Simulation summary

Within HSE06, O vacancy in K3NaTh2O6 (C2/c) (site 8f at 0.15 0.27 0.65) (remark: further charges may be stable) is found to have a transition level above valence band (+2/+1) of 2.45 eV, a transition level below conduction band (+2/+1) of 2.82 eV, a transition level above valence band (+1/0) of 4.01 eV and a transition level below conduction band (+1/0) of 1.25 eV.
Within HSE06, N on O's site in BaLa2PdO5 (P4/mbm) (site 8k at 0.36 0.86 0.24) is found to have a transition level above valence band (+1/0) of 1.08 eV, a transition level below conduction band (+1/0) of 3.19 eV, a transition level above valence band (0/-1) of 1.68 eV and a transition level below conduction band (0/-1) of 2.60 eV.